Calculated properties

formula	symmetry	case	functional	largest shift of a host atom [Å]
SrCoSeO6	P312, #149	neutral Li_i, 27-atom cell	DFT-r2SCAN	0.128
IrCoPbO6	P312	neutral Co interstitial, 27-atom cell	DFT-r2SCAN	0.339